Computed values

We ran r2SCAN0 on Rb3Ba2ReO12As2 (I41/acd, no. 142) and found that its theoretical minimum direct energy gap is 4.44 eV, its crystallographic density D_x is 4.76 g cm⁻³ and its energy above the lowest-energy combination of other phases is 121 meV per atom. When LiBa4W2N7 (P2/c) is calculated with DFT-r2SCAN, the theoretical minimum direct energy gap is 2.45 eV and the theoretical fundamental gap including spin–orbit effects is 2.37 eV. We ran DFT-HSE06 on TlGeSbO6 (P-31c, no. 163) and found that its theoretical minimum direct energy gap is 2.33 eV, its theoretical fundamental gap including spin–orbit effects is 2.26 eV and its theoretical minimum direct band gap with spin-orbit coupling is 2.33 eV. When Tl2(C2H2O4)(C2O4) (P21/c) is calculated with DFT-HSE06, the theoretical minimum direct energy gap is 4.30 eV, the theoretical fundamental gap including spin–orbit effects is 4.08 eV and the theoretical minimum direct band gap with spin-orbit coupling is 4.28 eV. When Li5SbO4 (P21/m, no. 11) is calculated with DFT-r2SCAN, the theoretical minimum direct energy gap is 3.66 eV and the theoretical fundamental gap including spin–orbit effects is 3.33 eV. We ran DFT-HSE06 on ZrAm4O10 (R-3m, no. 166) and found that its theoretical minimum direct energy gap is 1.38 eV. We ran DFT-HSE06 on Y6CoCl10 (P-1) and found that its theoretical minimum direct energy gap is 0.85 eV. When SnMgAsP (I212121, no. 24) is calculated with DFT-HSE06, the theoretical minimum direct energy gap is 1.67 eV. When silicon ditelluride (SiTe2) (Ibam, no. 72) is calculated with DFT-HSE06, the theoretical minimum direct energy gap is 0.89 eV. When AuK4Br2Cl (P2/m, no. 10) is calculated with r2SCAN+rVV10, the theoretical minimum direct energy gap is 3.56 eV and the theoretical fundamental gap including spin–orbit effects is 3.45 eV. When KPt2S3 (R-3m) is calculated with DFT-HSE06, the theoretical minimum direct energy gap is 2.08 eV and the theoretical fundamental gap including spin–orbit effects is 2.00 eV. When Mo3Te4Se2 (P-6m2, no. 187) is calculated with DFT-HSE06, the theoretical minimum direct energy gap is 0.64 eV, the theoretical fundamental gap including spin–orbit effects is 0.44 eV and the theoretical minimum direct band gap with spin-orbit coupling is 0.44 eV.